Simulation summary

K4HClBr2 [P2/m] was studied in TM, where its electron effective mass equals 0.82 electron masses.